Computed values

Task: estimate the r²SCAN result for CuAg2Zn4 [C2/m, monoclinic].
Answer: unscreened Drude ħω_p 7.34 eV, minimum unscreened ħω_p over polarizations 6.49 eV, ħω of the lowest plasmon 10.58 eV, quasi-static Q_LSPR (−ε_1/ε_2) at 633 nm 1.4, solar absorptance of an opaque sample 20 % and visible light transmittance of a 10 nm film 21 %

Task: estimate the DD-r2SCANH+SOC result for ZrNBr [R-3m].
Answer: calculated direct gap E_g,dir 3.527 eV

Task: estimate the GGA-PBEsol result for GaAl3B2P6 [P3m1, trigonal].
Answer: softest optical mode frequency at q = 0 (negative if unstable) 59.94 cm⁻¹

Task: estimate the PBEsol+DMFT result for CuO2F [C2221] (-1% biaxial strain in the (001) plane).
Answer: highest long-lived on-site d-electron moment in the paramagnetic (PM) phase 0.108 μ_B, highest instantaneous on-site magnetic moment of the d electrons 0.917 μ_B and quasiparticle mass enhancement 1.463